DFT results

## LiAs4O6Br (C2/m, No. 12)
r2SCAN+rVV10 results
cell volume V (24 atoms): 405.8 Å³

## FeLiSSe (P3m1, No. 156)
SevenNet-0 (machine-learned potential) results
cell volume V (Z = 1): 84.73 Å³
volume per atom: 21.18 Å³

## ScSb2O4Cl (P4/mmm, No. 123)
r²SCAN results
cell volume V: 117.4 Å³
number of atoms in the cell: 8

## CuGaS2 (P-6m2)
PBE+D3(BJ) results
cell volume V: 160.7 Å³
number of atoms in the cell: 8

## NbTaSb2 (Imm2, No. 44)
r²SCAN results
cell volume V: 170.0 Å³
number of atoms in the cell: 8

## Ti4ZnRh (P4/nmm)
GGA-PBEsol results
cell volume V (12 atoms): 183.1 Å³

## Ta2TiO7 (Pnma, No. 62)
r2SCAN+rVV10 results
cell volume V: 456.4 Å³
number of atoms in the cell: 40

## In4B (P2/m, No. 10)
r²SCAN results
cell volume V (60 atoms): 1379 Å³

## Ni3Fe2 (C2/m, No. 12)
r²SCAN results
cell volume V: 110.8 Å³
number of atoms in the cell: 10

## YAg2 (Fd-3m, No. 227)
LDA results
cell volume V: 476.1 Å³
number of formula units Z: 8
volume per atom: 19.84 Å³

## Mo2TiHfO10 (P-1, No. 2)
r2SCAN+D3(BJ) results
cell volume V: 204.8 Å³
number of atoms in the cell: 14
volume per atom: 14.62 Å³

## CdAuAgLa2 (Cmmm, No. 65)
r²SCAN results
cell volume V: 539.8 Å³
number of formula units Z: 4
volume per atom: 26.99 Å³

## Ag2WTe4 (I-42m)
r2SCAN+rVV10 results
cell volume V (Z = 2): 436.4 Å³

## ZrTa2N (P4/nmm)
r²SCAN results
cell volume V (Z = 2): 123.2 Å³
volume per atom: 15.40 Å³

## Nb2Ta2C5 (Cm, No. 8)
PET-OMat-S (machine-learned potential) results
cell volume V (Z = 2): 219.4 Å³

## Zn4PdSr5 (P-1, No. 2)
r²SCAN results
cell volume V (Z = 2): 609.4 Å³

## Cu2AgNi (P2/m, No. 10)
BLYP results
cell volume V (4 atoms): 56.20 Å³

## Ni2Ca6Si (P-3m1, No. 164)
r²SCAN results
cell volume V (9 atoms): 286.2 Å³
volume per atom: 31.80 Å³

## ZrHf3N4O2 (Amm2, No. 38)
HSE results
cell volume V (20 atoms): 344.2 Å³

## Zn3Hg3TeS2Se3 (P31m, No. 157)
GGA-PBEsol results
cell volume V: 308.0 Å³
number of formula units Z: 1
volume per atom: 25.67 Å³

## SbInS3 (R3c, No. 161)
PET-OMat-S (machine-learned potential) results
cell volume V (hexagonal axes): 772.5 Å³
number of formula units Z: 6

## Sn3Si5 (P-43m, No. 215)
PET-OMat-S (machine-learned potential) results
cell volume V: 206.4 Å³
number of atoms in the cell: 8

## Ne (Im-3m, No. 229)
PET-MAD-S 1.6+D3(BJ) (machine-learned potential) results
cell volume V: 33.95 Å³
number of atoms in the cell: 2

## Cu4Si (P213)
r²SCAN results
cell volume V (20 atoms): 233.6 Å³